Calculated properties

1. SiSn (Fm-3m): SCAN (remark: doubtful: it includes the strain energy of another functional's geometry) ΔE relative to P3m1 288.1 meV/atom